Calculated properties

Formula, Symmetry, Method, Remark, Result
amorphous zinc gallium oxide (Zn0.78Ga0.22O1.11), -, r2SCAN+rVV10, a learned potential made the glass, density 5.36 g/cm³
tetragonal C4CaCr4, "I4/m, tetragonal", r2SCAN with spin–orbit coupling, -, "orbital moments (spins along c, Cr) -0.004 μB"
orthorhombic Ag5InMg2, "Pbam, orthorhombic", r2SCAN, -, quadrupole coupling size (In) 53.3 MHz; highest NQR line (In) 8.88 MHz
monoclinic Ga6SnZn2, "C2/m, monoclinic", r2SCAN, -, energy of formation 0.09 eV per atom
tetragonal MnO6RuSn, "P4_2nm, tetragonal", PBEsol+U, -, largest longitudinal e 0.22 C/m²; largest longitudinal d 0.7 pC/N; largest shear d 1.6 pC/N; size of hydrostatic d 0.6 pC/N; largest longitudinal g 4.6 mV m/N; largest thickness coupling k2 0.1 %
matlockite-type LaOCl (001)/Ag (111) interface, -, r2SCAN+rVV10, -, spacing 2.96 Å
monoclinic Ga8MgZn2, "C2/m, monoclinic", r2SCAN, -, shear modulus 7.9 GPa; Young's modulus 22.6 GPa; Poisson ratio 0.43; density 6.21 g/cm³; hydrostatic bulk modulus 51.7 GPa; universal anisotropy index 2.2
Fm-3m Al (110)/Pnma SrTa2O6 (100) interface, -, r2SCAN+rVV10 with HSE06 band edges, this method failed a lab check: a barrier's change between two metals on one substrate, electron barrier 0.182 eV; hole barrier 4.62 eV